First-principles data

indium gallium selenide InGaSe3 (No. 160) by SevenNet-l3i5+D3(BJ) (machine-learned potential) => unit cell volume (hexagonal axes, 15 atoms) 382.1 Å³
GeC (R-3m) by OFR2 => volume of the unit cell (hexagonal axes) 148.1 Å³, number of atoms in the cell 12